According to B3LYP, Heusler Pd2HfIn has a formation energy of -0.8 eV/atom.

At the SevenNet-l3i5 (machine-learned potential) level, YCu2AlGa in I4mm shows a formation energy of -0.4 eV/atom.

At the HSE06 hybrid DFT level, Al2SeO6 in P42/mnm shows a formation energy of -2.0 eV/atom.

At the r2SCAN meta-GGA level, RhIrSi2 in P21 (spin polarization neglected) shows a formation energy of -0.7 eV/atom.